Calculated properties

At the r²SCAN level, Si₂BAs (Pna2₁) shows a net magnetic moment of 0.00 μB/formula unit.
According to GGA-PBEsol, LuRuCdH₆ (F4̄3m) has a net magnetic moment of 0.00 μB/formula unit.